N12 predicts that zirconium iron nickel arsenide (Zr4FeNiAs2) [Pm] has a cell volume V of 135.7 Å³ and a number of formula units Z of 1. SCAN+rVV10 gives Tl6WO12 [R-3] a volume of the unit cell (hexagonal axes) of 771.4 Å³ and a number of formula units Z of 3.